DFT results

Nb4SiSe8 (R3m)
functional: r2SCAN
remark: without LO-TO splitting
highest phonon wavenumber at q = 0 (without LO–TO splitting): 362 cm⁻¹

Co4N (Pm-3m), +0.8% biaxial strain in the (001) plane
functional: r2SCAN
crystallographic density Dx: 8.069 g/cm^3
avg. NN distance rNN: 2.009 Å
minimum first-shell distance around Co: 1.843 Å
maximum first-shell bond length around cobalt: 2.640 Å
(001) out-of-plane strain: -0.483 %

Na2TeI6 (R-3)
functional: r2SCAN+rVV10
computed monolayer bandgap Eg: 2.52 eV
computed lowest single-layer direct bandgap: 2.54 eV
computed SOC-included band gap Eg of the monolayer: 2.09 eV

Y7Au2Se2 (Imm2)
functional: r2SCAN
C44: 28.3 GPa
C55: 38.4 GPa
C66: 48.2 GPa